Computed values

* orthorhombic Cu2BaO4 (Cmmm), start: r²SCAN: G₀W₀@r²SCAN minimum direct band gap Eg (G0W0 on r2SCAN) 2.98 eV, energy of the minimum direct gap above Eg in r²SCAN-based G₀W₀ 0.34 eV
* 33R-silicon carbide, start: r²SCAN: G₀W₀@r²SCAN minimum direct band gap Eg (G0W0 on r2SCAN) 4.97 eV, energy of the minimum direct gap above Eg in r²SCAN-based G₀W₀ 1.32 eV [experiment: SiC (3C, F-43m): smallest direct gap = 6.0 eV (298 K)]